- In1 Pt1 Ti1 (space group P-62m): PBEsol+DMFT calculated energy gap 0.0 eV
- Ga2 Y3 Zn1 (space group P4/mmm): HSE06 calculated energy gap 0.0 eV